crystal & symmetry & system & functional & result \\
\hline
ortho-II YBCO6.5 & - & temp. 300 K & r2SCAN & ω at 50% κ$_{ph}$ accumulation 84 1/cm; ω at 90% κ$_{ph}$ accumulation 309 1/cm \\
dihafnium sulfide & No. 194 & temp. 600 K & r2SCAN & ω at 50% κ$_{ph}$ accumulation 91 1/cm; ω at 90% κ$_{ph}$ accumulation 134 1/cm \\
Y$_5$Mo$_2$O$_{12}$ & No. 31 & temp. 600 K & r2SCAN+U & ω at 50% κ$_{ph}$ accumulation 62 1/cm; ω at 90% κ$_{ph}$ accumulation 195 1/cm \\
Hf2ZrPd4Sb4 & I-42m & at 300 K & r2SCAN & ω at 50% κ$_{ph}$ accumulation 41 1/cm; ω at 90% κ$_{ph}$ accumulation 94 1/cm \\
potassium tetraselenoantimonate & No. 161 & temp. 300 K & r2SCAN+rVV10 & ω at 50% κ$_{ph}$ accumulation 35 1/cm; ω at 90% κ$_{ph}$ accumulation 112 1/cm \\
perovskite potassium magnesium fluoride & No. 221 & temp. 600 K & r2SCAN & ω at 50% κ$_{ph}$ accumulation 147 1/cm; ω at 90% κ$_{ph}$ accumulation 342 1/cm \\
AgPtRhO4 & Imma & at 300 K & r2SCAN & ω at 50% κ$_{ph}$ accumulation 67 1/cm; ω at 90% κ$_{ph}$ accumulation 267 1/cm \\
OsGa$_3$ & No. 136 & temp. 600 K & r2SCAN & ω at 50% κ$_{ph}$ accumulation 49 1/cm; ω at 90% κ$_{ph}$ accumulation 117 1/cm \\
SrCaZnSbAs & Cmc21 & at 600 K & r2SCAN+rVV10 & ω at 50% κ$_{ph}$ accumulation 46 1/cm; ω at 90% κ$_{ph}$ accumulation 111 1/cm \\
CdSiAsP & No. 24 & temp. 300 K & r2SCAN & ω at 50% κ$_{ph}$ accumulation 31 1/cm; ω at 90% κ$_{ph}$ accumulation 77 1/cm \\
SrHf$_4$(PO$_4$)$_6$ & No. 148 & temp. 300 K & r2SCAN & ω at 50% κ$_{ph}$ accumulation 51 1/cm \\
Sr5Ga2N4 & Cmce & at 300 K & r2SCAN & ω at 50% κ$_{ph}$ accumulation 43 1/cm; ω at 90% κ$_{ph}$ accumulation 129 1/cm \\
Rb$_2$YPuO$_6$ & No. 225 & temp. 600 K & r2SCAN & ω at 50% κ$_{ph}$ accumulation 74 1/cm; ω at 90% κ$_{ph}$ accumulation 311 1/cm \\
CoCr$_2$Se$_4$ & No. 12 & temp. 300 K & r2SCAN & ω at 50% κ$_{ph}$ accumulation 60 1/cm; ω at 90% κ$_{ph}$ accumulation 135 1/cm \\
GeS2 & I-42d & at 300 K & r2SCAN & ω at 50% κ$_{ph}$ accumulation 53 1/cm; ω at 90% κ$_{ph}$ accumulation 129 1/cm \\
yttrium oxyselenide & No. 164 & temp. 600 K & r2SCAN & ω at 50% κ$_{ph}$ accumulation 95 1/cm; ω at 90% κ$_{ph}$ accumulation 156 1/cm \\